When VSCl in C2/m, monoclinic is calculated with r2SCAN+D3(BJ), the volume of the conventional unit cell is 218.8 Å³ and the number of atoms in the cell is 12.
We ran rVV10 on GeP in R3m, rhombohedral and found that its volume of the conventional unit cell (hexagonal axes) is 271.1 Å³, its number of formula units Z is 6 and its volume per atom is 22.59 Å³.
When EuZnSiSe4 in Ama2 is calculated with LDA, the volume of the conventional unit cell (28 atoms) is 660.5 Å³.
We ran r²SCAN on NaCa2SbTe4 in Cm, monoclinic and found that its volume of the conventional unit cell is 514.9 Å³ and its number of atoms in the cell is 16.
When wurtzite SiGe in P6_3mc, hexagonal is calculated with GGA-PBEsol, the volume of the conventional unit cell is 86.69 Å³ and the number of formula units Z is 2.
We ran HSEsol on MgBr2 in P-3m1 and found that its volume of the conventional unit cell (3 atoms) is 83.34 Å³.
When SbAs2 in C2/m is calculated with r2SCAN+rVV10, the volume of the conventional unit cell (12 atoms) is 327.4 Å³.
We ran vdW-DF-cx on La2CdCuSi2 in P-6m2, hexagonal and found that its volume of the conventional unit cell is 136.6 Å³ and its number of atoms in the cell is 6.
We ran r²SCAN on PdCu in R-3m and found that its volume of the conventional unit cell (hexagonal axes) is 80.49 Å³ and its number of formula units Z is 3.
We ran r2SCAN+rVV10 on Mg2NiSn in F-43m and found that its volume of the conventional unit cell (Z = 4) is 273.3 Å³.
When Mg2Pd6Pt in P4_2/mnm, tetragonal is calculated with r²SCAN, the volume of the conventional unit cell is 273.2 Å³, the number of atoms in the cell is 18 and the volume per atom is 15.18 Å³.
When NaAuSe2 in P2_1/c, monoclinic is calculated with r²SCAN, the volume of the conventional unit cell is 388.8 Å³, the number of atoms in the cell is 16 and the volume per atom is 24.30 Å³.
When V2H in P-3m1, trigonal is calculated with r²SCAN, the volume of the conventional unit cell is 29.01 Å³, the number of formula units Z is 1 and the volume per atom is 9.670 Å³.
When TiAu4 in I4/m is calculated with GGA-PBEsol, the volume of the conventional unit cell is 164.8 Å³, the number of formula units Z is 2 and the volume per atom is 16.48 Å³.
We ran MACE-MPA-0 (machine-learned potential) on Ni4GeSi in P4/mmm, tetragonal (remark: doubtful: it relaxed to a cell whose proportions differ from the given one's by over 8%) and found that its volume of the conventional unit cell is 78.89 Å³ and its number of formula units Z is 1.
When cubic Sc2O3 is calculated with r²SCAN, the volume of the conventional unit cell is 951.2 Å³ and the number of formula units Z is 16.
We ran LDA on TiSnSe4 in C2/m, monoclinic and found that its volume of the conventional unit cell is 277.6 Å³ and its number of atoms in the cell is 12.
We ran r²SCAN on Sc4NiAu3 in P4/mmm, tetragonal and found that its volume of the conventional unit cell is 147.5 Å³ and its number of atoms in the cell is 8.
When BeHfO3 in R-3c, rhombohedral is calculated with GGA-PBE, the volume of the conventional unit cell (hexagonal axes, 30 atoms) is 320.7 Å³.
When BaSn2AsN in P2_1/c, monoclinic is calculated with r²SCAN, the volume of the conventional unit cell is 525.6 Å³, the number of atoms in the cell is 20 and the volume per atom is 26.28 Å³.
We ran r2SCAN+rVV10 on La3CuO5Cl in P4/nmm, tetragonal and found that its volume of the conventional unit cell is 314.2 Å³ and its number of atoms in the cell is 20.
When TaFeP in F-43m, cubic is calculated with r²SCAN, the volume of the conventional unit cell (12 atoms) is 168.6 Å³ and the volume per atom is 14.05 Å³.
When cubic perovskite KNiF3 in Pm-3m, cubic is calculated with GGA-PBE, the volume of the conventional unit cell is 66.65 Å³ and the number of atoms in the cell is 5.
When Nb2Fe in P-3m1, trigonal is calculated with r²SCAN, the volume of the conventional unit cell (Z = 2) is 94.62 Å³.
We ran r2SCAN+rVV10 on KAlTe2 in R3 and found that its volume of the conventional unit cell (hexagonal axes) is 1469 Å³ and its number of atoms in the cell is 36.
When Ca2Rh2Zn in Immm, orthorhombic is calculated with r²SCAN, the volume of the conventional unit cell is 200.4 Å³ and the number of atoms in the cell is 10.
When Ba2PCl in R-3m, rhombohedral is calculated with GGA-PBEsol, the volume of the conventional unit cell (hexagonal axes, 12 atoms) is 407.0 Å³.
When Mg3NiO4 in Pm-3m, cubic is calculated with r²SCAN, the volume of the conventional unit cell (Z = 1) is 73.44 Å³ and the volume per atom is 9.180 Å³.
We ran r²SCAN on Ag2HgSiOSe3 in Cm, monoclinic and found that its volume of the conventional unit cell (16 atoms) is 375.6 Å³.
We ran SevenNet-0 (machine-learned potential) on Mo4CrW3Mn4Al4 in P-43m, cubic (remark: not the ground state) and found that its volume of the conventional unit cell is 228.6 Å³, its number of formula units Z is 1 and its volume per atom is 14.29 Å³.
We ran r²SCAN on NbFe2Pd6 in C2/m, monoclinic and found that its volume of the conventional unit cell (18 atoms) is 263.7 Å³ and its volume per atom is 14.65 Å³.
When Al2TeS5 in P1, triclinic is calculated with r2SCAN+rVV10, the volume of the conventional unit cell (64 atoms) is 1553 Å³.